{"compound": "Rb3NdY2S6", "space_group": "C2/m", "method": "r2SCAN+rVV10", "conventional cell volume [Å³]": 663.8, "number of atoms in the cell": 24}
{"compound": "Nb-Ta-Ru compound NbTaRu4", "space_group": "Amm2", "method": "SevenNet-l3i5 (machine-learned potential)", "conventional cell volume [Å³]": 183.5, "number of formula units Z": 2, "volume per atom [Å³]": 15.29}
{"compound": "barium molybdenum arsenide BaMo2As2", "space_group": "P-3m1", "method": "r2SCAN", "conventional cell volume [Å³]": 117.0, "number of formula units Z": 1}
{"compound": "FeNiSbCl", "space_group": "P3m1", "method": "PET-OMat-S (machine-learned potential)", "conventional cell volume (4 atoms) [Å³]": 71.81}
{"compound": "Lu4Al2O9", "space_group": "P21/c", "method": "r2SCAN", "conventional cell volume [Å³]": 774.0, "number of formula units Z": 4, "volume per atom [Å³]": 12.90}
{"compound": "Ag2MoI4O14", "space_group": "C2/c", "method": "revTPSS", "conventional cell volume (Z = 4) [Å³]": 1219}
{"compound": "TlAsO2", "space_group": "Pca21", "method": "r2SCAN+rVV10", "conventional cell volume (Z = 4) [Å³]": 293.8}
{"compound": "titanium tantalum tin carbide Ti2TaSn2C2", "space_group": "P-3m1", "method": "r2SCAN", "conventional cell volume (Z = 1) [Å³]": 107.1, "volume per atom [Å³]": 15.30}